Computed values

Calculations on L12 TiPt3 [Pm-3m, no. 221] with the bands' velocities (r2SCAN, with PBEsol's spin-orbit correction) yield a plasma energy in r2SCAN, with any correction for spin-orbit coupling of 2.16 eV.